DFT results

r2SCAN meta-GGA run on ZrTi2Ir3 (space group P4/mmm) finished: energy above the hull (EAH) = 35 meV atom⁻¹, cohesive energy = 7.02 eV per atom, density of states at the Fermi level = 0.54 per eV per atom, Sommerfeld parameter γ from the bare DOS at EF = 7.62 mJ/(mol K²), ρ_calc = 13.43 g/cc, ΔEf with SOC = -0.942 eV per atom
r2SCAN meta-GGA run on Ru₄Cr₉ (space group R-3m) finished: energy above the hull (EAH) = 278 meV atom⁻¹, cohesive energy = 4.07 eV per atom, density of states at the Fermi level = 1.00 per eV per atom, Sommerfeld parameter γ from the bare DOS at EF = 30.7 mJ/(mol K²), ρ_calc = 9.02 g/cc
r2SCAN meta-GGA run on InGa (space group Pmmm) finished: energy above the hull (EAH) = 105 meV atom⁻¹, cohesive energy = 2.51 eV per atom, density of states at the Fermi level = 0.39 per eV per atom, Sommerfeld parameter γ from the bare DOS at EF = 1.84 mJ/(mol K²), ρ_calc = 6.92 g/cc
r2SCAN meta-GGA run on Ga₃CuPt₄Ca₂ (space group P-4m2) finished: energy above the hull (EAH) = 15 meV atom⁻¹, cohesive energy = 4.80 eV per atom, density of states at the Fermi level = 0.35 per eV per atom, Sommerfeld parameter γ from the bare DOS at EF = 8.4 mJ/(mol K²), ρ_calc = 10.33 g/cc, ΔEf with SOC = -0.840 eV per atom